First-principles data

1. ZnTiGeO5 (C2/c): MACE-MPA-0 (machine-learned potential) lowest zone-center optical phonon frequency (negative if imaginary) -106.7 cm⁻¹